According to DFT (r2SCAN), rhombohedral O₈RbSe₂Tl (#148) has an EFG tensor eigenvalue V_zz for Rb of 4.34 ×10²¹ V/m², a Rb quadrupolar asymmetry parameter η_Q of 0.00, a Rb quadrupolar coupling magnitude of 14.0 MHz, a max. NQR freq. (Rb) of 7.00 MHz, an EFG tensor eigenvalue V_zz for Tl of -4.77 ×10²¹ V/m² and a Tl quadrupolar asymmetry parameter η_Q of 0.00. According to DFT (r2SCAN), tetragonal Ag₂S (#129) has an EFG tensor eigenvalue V_zz for Ag of -16.3 ×10²¹ V/m², an Ag quadrupolar asymmetry parameter η_Q of 0.04, an EFG tensor eigenvalue V_zz for S of -1.41 ×10²¹ V/m², a S quadrupolar asymmetry parameter η_Q of 0.00, a S quadrupolar coupling magnitude of 2.37 MHz and a max. NQR freq. (S) of 1.19 MHz. At the DFT (r2SCAN) level, rhombohedral Ba₃CaO₆Ru (#167) shows an EFG tensor eigenvalue V_zz for O of 6.39 ×10²¹ V/m², an O quadrupolar asymmetry parameter η_Q of 0.48, an O quadrupolar coupling magnitude of 3.96 MHz and a max. NQR freq. (O) of 1.14 MHz. According to DFT (r2SCAN), Sc5Mg2Ir2Pd (P4/mbm) has an EFG tensor eigenvalue V_zz for Mg of -0.67 ×10²¹ V/m², a Mg quadrupolar asymmetry parameter η_Q of 0.15, a Mg quadrupolar coupling magnitude of 3.21 MHz, a max. NQR freq. (Mg) of 0.958 MHz, an EFG tensor eigenvalue V_zz for Pd of -2.51 ×10²¹ V/m² and a Pd quadrupolar asymmetry parameter η_Q of 0.00. At the DFT (r2SCAN) level, orthorhombic AgLaSn₂ (#63) shows an EFG tensor eigenvalue V_zz for La of 1.29 ×10²¹ V/m², a La quadrupolar asymmetry parameter η_Q of 0.79, a La quadrupolar coupling magnitude of 6.45 MHz, a max. NQR freq. (La) of 1.29 MHz, an EFG tensor eigenvalue V_zz for Ag of -3.09 ×10²¹ V/m² and an Ag quadrupolar asymmetry parameter η_Q of 0.06. At the DFT (r2SCAN) level, orthorhombic As₃BaCu₅ (#63) shows an EFG tensor eigenvalue V_zz for Ba of 2.24 ×10²¹ V/m², a Ba quadrupolar asymmetry parameter η_Q of 0.71, a Ba quadrupolar coupling magnitude of 12.8 MHz and a max. NQR freq. (Ba) of 6.90 MHz. At the DFT (r2SCAN) level, Pd2AgTl (P4/mmm) shows an EFG tensor eigenvalue V_zz for Tl of -5.84 ×10²¹ V/m² and a Tl quadrupolar asymmetry parameter η_Q of 0.00. At the r²SCAN+rVV10 level, orthorhombic Bi₂Ge₂Y₅ (#64) shows an EFG tensor eigenvalue V_zz for Ge of 4.10 ×10²¹ V/m², a Ge quadrupolar asymmetry parameter η_Q of 0.15, a Ge quadrupolar coupling magnitude of 19.4 MHz, a max. NQR freq. (Ge) of 3.23 MHz, an EFG tensor eigenvalue V_zz for Bi of -10.5 ×10²¹ V/m² and a Bi quadrupolar asymmetry parameter η_Q of 0.77. According to DFT (r2SCAN), tetragonal AcAg₄Cd₂ (#139) has an EFG tensor eigenvalue V_zz for Ac of -9.82 ×10²¹ V/m², an Ac quadrupolar asymmetry parameter η_Q of 0.00, an EFG tensor eigenvalue V_zz for Ag of 4.70 ×10²¹ V/m², an Ag quadrupolar asymmetry parameter η_Q of 0.74, an EFG tensor eigenvalue V_zz for Cd of 0.37 ×10²¹ V/m² and a Cd quadrupolar asymmetry parameter η_Q of 0.00. At the DFT (r2SCAN) level, rhombohedral CoLaZn₂ (#160) shows an EFG tensor eigenvalue V_zz for La of -5.01 ×10²¹ V/m², a La quadrupolar asymmetry parameter η_Q of 0.22, a La quadrupolar coupling magnitude of 25.0 MHz, a max. NQR freq. (La) of 5.33 MHz, an EFG tensor eigenvalue V_zz for Co of 4.60 ×10²¹ V/m² and a Co quadrupolar asymmetry parameter η_Q of 0.29. At the DFT (r2SCAN) level, trigonal Be₂O₆PaRb₃ (#164) shows an EFG tensor eigenvalue V_zz for Be of 1.37 ×10²¹ V/m², a Be quadrupolar asymmetry parameter η_Q of 0.00, a Be quadrupolar coupling magnitude of 1.75 MHz, a max. NQR freq. (Be) of 0.874 MHz, an EFG tensor eigenvalue V_zz for Pa of -6.12 ×10²¹ V/m² and a Pa quadrupolar asymmetry parameter η_Q of 0.00. According to DFT (r2SCAN), cubic O₆ReSr₂Yb (#225) has an EFG tensor eigenvalue V_zz for Sr of 0.41 ×10²¹ V/m², a Sr quadrupolar asymmetry parameter η_Q of 0.00, a Sr quadrupolar coupling magnitude of 3.05 MHz, a max. NQR freq. (Sr) of 0.508 MHz, an EFG tensor eigenvalue V_zz for O of 1.97 ×10²¹ V/m² and an O quadrupolar asymmetry parameter η_Q of 0.00. According to DFT (r2SCAN), monoclinic CuPt₂Se₄ (#10) has an EFG tensor eigenvalue V_zz for Cu of -1.99 ×10²¹ V/m², a Cu quadrupolar asymmetry parameter η_Q of 0.61, a Cu quadrupolar coupling magnitude of 10.6 MHz and a max. NQR freq. (Cu) of 5.62 MHz. According to r²SCAN+rVV10, monoclinic Co₅PdTe₁₂ (#12) has an EFG tensor eigenvalue V_zz for Pd of 0.63 ×10²¹ V/m², a Pd quadrupolar asymmetry parameter η_Q of 0.00, a Pd quadrupolar coupling magnitude of 10.0 MHz and a max. NQR freq. (Pd) of 3.01 MHz. According to DFT (r2SCAN), tetragonal BFeNO (#129) has an EFG tensor eigenvalue V_zz for Fe of -6.06 ×10²¹ V/m², a Fe quadrupolar asymmetry parameter η_Q of 0.00, an EFG tensor eigenvalue V_zz for B of -1.66 ×10²¹ V/m², a B quadrupolar asymmetry parameter η_Q of 0.00, a B quadrupolar coupling magnitude of 1.63 MHz and a max. NQR freq. (B) of 0.815 MHz. According to DFT (r2SCAN), YMgTiS4 (Imma) has an EFG tensor eigenvalue V_zz for Y of 2.12 ×10²¹ V/m², an Y quadrupolar asymmetry parameter η_Q of 0.65, an EFG tensor eigenvalue V_zz for Mg of 0.46 ×10²¹ V/m², a Mg quadrupolar asymmetry parameter η_Q of 0.56, a Mg quadrupolar coupling magnitude of 2.22 MHz and a max. NQR freq. (Mg) of 0.630 MHz.